Calculated properties

rubidium vanadium fluoride RbVF3 [P63mc, hexagonal]
functional: r2SCAN+U
cell volume: 167.0 Å³
number of atoms in the cell: 10
volume per atom: 16.70 Å³

Ir2CuMg [Cmm2]
functional: SOGGA
volume of the unit cell: 112.9 Å³
number of atoms in the cell: 8
volume per atom: 14.11 Å³